Task: estimate the HSE06 with spin-orbit coupling result for Bi₂Se₂S (space group R-3m).
Answer: calculated band gap 0.38 eV